Simulation summary

Task: estimate the DFT-PBEsol result for Ag2Te2Se in C2/m.
Answer: cell volume per atom 25.2 Å3/atom

Task: estimate the r2SCAN with HSE06 band edges result for a Ti monovacancy (VTi) in TiSrSiO₅ in C2/c (growth conditions most conducive to defect formation) (remark: further charges may be stable).
Answer: defect formation energy at the valence band maximum (q = +2) 2.68 eV, defect formation energy at the valence band maximum (q = +1) 4.13 eV, defect formation energy at the valence band maximum (q = 0) 6.30 eV, defect formation energy at the valence band maximum (q = -1) 8.39 eV and defect formation energy at the valence band maximum (q = -2) 10.77 eV

Q: What does DFT-r2SCAN give for La2(SO4)3 in C2/c?
A: The hole effective mass at 22° from the normal to the ab plane is 7.2 m_e and the effective hole mass 6° away from the [101̄] direction is 10 m_e.

Task: estimate the DFT-r2SCAN result for MgSm₂Ge₂ in P4/mbm.
Answer: D_calc 6.62 g/cc, energy above the convex hull of competing phases -54 meV per atom and DOS(E_F) 0.30 per eV per atom

Task: estimate the DFT-r2SCAN result for a-Si₀.₆Ge₀.₄O₁.₄₅N₀.₃₆ in contact with GaN (remark: a learned potential made the glass).
Answer: dielectric film density 2.979 g/cc and electronic dielectric constant of the gate insulator 2.641

Task: estimate the r2SCAN+D3(BJ)-ATM result for ordered BeZnSe₀.₅S₁.₅ in Cm.
Answer: average high-frequency dielectric constant 5.393 and orientationally averaged refractive index in the long-wavelength limit 2.322

Q: What does r2SCAN+rVV10 give for InSiS₃ in C2/m (T = 300 K)?
A: The lattice contribution to the thermal conductivity parallel to a is 1.4 W/m-K, the κ_lat (b axis) is 6.1 W/m-K and the lattice thermal conductivity κ_l in the c direction is 0.92 W/m-K.

Task: estimate the DFT-r2SCAN result for LaLi₃As₂ in P3̄m1 (remark: without LO-TO splitting).
Answer: highest optical phonon frequency at Γ 410 cm^-1

Q: What does DFT-r2SCAN give for Na2S5 in Pnma?
A: The bulk modulus K is 20 GPa.

Task: estimate the DFT-r2SCAN result for Ga₅Fe₆ in C2/m.
Answer: bulk modulus K 135 GPa

Q: What does PET-MAD-S 1.6 (machine-learned potential) give for ordered Mg₀.₅Hg₀.₅BeTe₂ in P3m1 (with the lattice vectors of CdHgBe₂Te₄)?
A: The minimum optical phonon frequency ω_min at the Γ point (imaginary modes negative) is 24.18 cm^-1.

Q: What does DFT (LDA) give for ordered WS₀.₅Se₁.₂₅Te₀.₂₅ in P3m1?
A: The cell volume per atom is 19.5 Å3/atom.

Task: estimate the r2SCAN+rVV10 result for Mn₅HgTl₂Rb₂Te₈ in Pccm.
Answer: shear modulus G 11 GPa and Young's modulus of elasticity 28 GPa

Task: estimate the DFT-r2SCAN result for GaCu₂Rh in P4/mmm.
Answer: density of states N(E) averaged over approximately E_F ± 0.2 eV 0.213 states/eV per atom and average band velocity magnitude at E_F 7.040 10⁵ m/s

Q: What does r2SCAN+rVV10 give for Sr₂NBr in P6₃/mmc?
A: The zz component of the Sr electric-field-gradient tensor in its principal axis system is 2.99 ×10²¹ V/m², the EFG asymmetry parameter η at the Sr site is 0.00, the Sr quadrupolar coupling magnitude is 22.0 MHz, the highest NQR transition frequency for Sr is 3.67 MHz, the zz component of the N electric-field-gradient tensor in its principal axis system is 1.14 ×10²¹ V/m² and the EFG asymmetry parameter η at the N site is 0.00.

Task: estimate the DFT-r2SCAN result for the AlNi₆Mn(001) surface in P4/mmm.
Answer: surface energy per unit area 2.40 J m-2